Computed values

Within linear response in r2SCAN, Nb5C4N (P-3m1, No. 164) is found to have an electron-phonon coupling λ of 0.61.